Simulation summary

We ran r2SCAN meta-GGA on L12 YTl₃ and found that its electronic DOS at the Fermi energy is 0.49 per eV per atom.
We ran r2SCAN meta-GGA on FeNi₄Ir₂ (space group C2/m) and found that its electronic DOS at the Fermi energy is 0.90 per eV per atom.